Within r2SCAN+U+rVV10, CoAlO3 (R-3) (temperature: 300) is found to have a κ_L along c at room temperature (r2SCAN+U, phonon BTE) of 46.17 W m⁻¹ K⁻¹.